Calculated properties

[DFT (PBEsol)] PuGa₂ [P6/mmm, hexagonal]: unit cell volume = 57.45 Å³, number of formula units Z = 1
[SevenNet-l3i5 (machine-learned potential)] Sc₃TiO [Pm3̄m, cubic] (remark: not the ground state): volume of the conventional unit cell = 89.58 Å³, number of formula units Z = 1
[DFT (PBEsol)] Ca₃Mg₃In₂Ga [P6̄2m, hexagonal]: volume of the unit cell = 230.6 Å³, number of formula units Z = 1
[r2SCAN meta-GGA] PdAg [P6̄m2, hexagonal]: unit cell volume = 32.06 Å³, number of formula units Z = 1
[r2SCAN+D4] Ge2TeI2 [R-3m]: conventional cell volume (hexagonal axes, Z = 3) = 482.6 Å³
[r2SCAN+rVV10] Ti₄C₃O [Cmmm, orthorhombic]: conventional cell volume = 159.4 Å³, number of formula units Z = 2
[DFT (PBEsol)] CaMg₄La₅ [P4/mmm, tetragonal]: cell volume V = 314.3 Å³, number of formula units Z = 1, volume per atom = 31.43 Å³
[DFT (PBEsol)] Ca₈Zn₆AlCd [Cmmm, orthorhombic]: cell volume V (Z = 2) = 769.0 Å³
[DFT (PBEsol)] Mg₂FeH₆ [Fm3̄m, cubic]: unit-cell volume (36 atoms) = 254.9 Å³
[r2SCAN+rVV10] NaH₄WNS₄ [I4̄, tetragonal]: cell volume (Z = 2) = 403.1 Å³
[PET-OMAD-S (machine-learned potential)] HfNbN₂ [Pmmn, orthorhombic]: volume of the unit cell = 87.07 Å³, number of formula units Z = 2
[DFT (PBEsol)] CuAl₂Se₃Br [Cm, monoclinic]: unit-cell volume = 334.9 Å³, number of formula units Z = 2, volume per atom = 23.92 Å³